Calculated properties

With DFT (r2SCAN), we obtain for Tm2ReC2 [Pnma] a bulk modulus of 140 GPa.
Calculations on C6H16Cl2N4O10 [P21/c] with r2SCAN+rVV10 yield a mean Bader basin volume (C) of 6.7 Å³, a mean Bader basin volume (H) of 4.2 Å³, a mean Bader basin volume (O) of 16.2 Å³, a mean Bader basin volume (N) of 12.6 Å³ and a mean Bader basin volume (Cl) of 5.4 Å³.
Calculations on rhombohedral ZnAuPdSr [R3m] with DFT (r2SCAN) yield an interband ε2 (0.5 eV) of 74, an interband ε2 (0.75 eV) of 53, an interband ε2 (1 eV) of 41, an interband ε2 (1.25 eV) of 24, an interband ε2 (1.5 eV) of 11 and an interband ε2 (2 eV) of 5.7.
With MS-B86bl, we obtain for cubic WZrK2O6 [Fm-3m] (remark: doubtful) a mean electron mass of 0.48 m_e.
With DFT (LDA), we obtain for CrIrTe [Cmcm] (remark: doubtful: it includes the strain energy of another functional's geometry) an energy of formation of -0.22 eV/atom.
Calculations on Cu7Zn3 [C2/m] with DFT (r2SCAN) yield a reflectance (450 nm) of 43 %, a reflectance (550 nm) of 76 %, a reflectance (633 nm) of 92 % and a reflectance (650 nm) of 93 %.
With hybrid DFT (HSE06), we obtain for Zr on Lu's site in LuNbO4 [P2/c] (remark: further charges may be stable) a transition level above valence band (+1/0) of 4.15 eV and a transition level below conduction band (+1/0) of 0.83 eV.
With r2SCAN+U, we obtain for BiCoTeO6 [P-31c] (at 600 K) a lattice thermal conductivity within one 100 nm grain (a) of 3.8 W/(m K), a lattice thermal conductivity within one 100 nm grain (b) of 3.8 W/(m K) and a lattice thermal conductivity within one 100 nm grain (c) of 2.6 W/(m K).
Calculations on tetragonal ZnBa2N2 [I4/mmm] with r2SCAN's bands fitted to HSE06's (with spin-orbit coupling) yield a band gap of the bands used, in HSE06 with spin-orbit coupling of 1.27 eV.
Calculations on orthorhombic C2H2N2S2 [Pbca] with DFT (LDA) yield a calculated band gap of 2.67 eV.
With DFT-PBEsol, we obtain for tetragonal GaZn2AuBa [I4mm] a bulk modulus of 63 GPa.
With SCAN, we obtain for BaCd2N2 [P-3m1] a volume of 17.9 Å³/atom.
With r2SCAN+rVV10, we obtain for Ba2AgZnN [P21/m] a mean Bader basin volume (Ba) of 29.5 Å³, a mean Bader basin volume (Ag) of 36.5 Å³, a mean Bader basin volume (Zn) of 20.6 Å³ and a mean Bader basin volume (N) of 18.8 Å³.
With HSEsol, we obtain for a neutral La vacancy (site 2 of 2) in La6CuSe5 [C2/m] (36-atom cell) a density of states within about 0.4 eV of the Fermi level of 0.488 states/eV per atom.
With r2SCAN + SOC, we obtain for holes in ZnAlAsSe [R3m] a Seebeck coefficient at 600 K (doping 1e+18 per cm³) of 583 μV/K, a Seebeck coefficient at 600 K (doping 1e+19 per cm³) of 388 μV/K, a Seebeck coefficient at 600 K (doping 1e+20 per cm³) of 214 μV/K and a Seebeck coefficient at 600 K (doping 1e+21 per cm³) of 92 μV/K.
With DFT (r2SCAN), we obtain for cubic RhNi4Nb [F-43m] a magnetisation of 0.29 T and a spin polarisation at Fermi level of -22 %.
With DFT (LDA), we obtain for tetragonal IrNb [P4/mmm] a calculated band gap of 0.00 eV. Experimentally, IrNb (phase not stated) has a band gap of 0 eV (a metal, no gap).
With r2SCAN+rVV10, we obtain for monoclinic C2H7N4O5PZn [P21/c] a mean electron mass of 6.90 m_e.
With DFT-PBEsol, we obtain for orthorhombic Sn2PtCdO6 [Cmmm] (+0.75% uniaxial strain along [001]) a lowest optical phonon at the zone centre (negative if imaginary) of 60.80 cm⁻¹.
With DFT (r2SCAN), we obtain for rhombohedral GaInSb2 [R3m] a lowest optical phonon at the zone centre (negative if imaginary) of 30.74 cm⁻¹.
Calculations on tetragonal SnZnAg2Te4 [I-42m] with r2SCAN+rVV10 yield a wavelength (dip in reflectance) of 700 nm and a reflectance (dip in reflectance) of 28 %.
Calculations on monoclinic Ag2TeO3 (silver(I) tellurite) [P21/c] (gap: own, wavelength: 365, pitch: 164, height: 292) with r2SCAN, with independent particles yield a film's refractive index n at 365 nm of 2.88 and a film's extinction coefficient k at 365 nm of 0.86.
Calculations on tetragonal Ni6FeCr [P4/mmm] with DFT (r2SCAN) yield a net moment of 1.20 μB/atom.
With DFT (r2SCAN), we obtain for monoclinic MoLu2O5 [C2/m] a volume of 12.6 Å³/atom.